* NbSiC2 (space group P3m1): MACE-MPA-0 (machine-learned potential) cell volume 98.50 Å³, number of atoms in the cell 8
* BN (space group P-6m2, no. 187): vdW-DF cell volume 37.98 Å³, number of formula units Z 2
* VFeO4 (space group Immm, no. 71): vdW-DF-C09 cell volume 110.1 Å³, number of atoms in the cell 12
* U3PtTl2O12 (space group R-3m, no. 166): r2SCAN cell volume (hexagonal axes, Z = 3) 972.0 Å³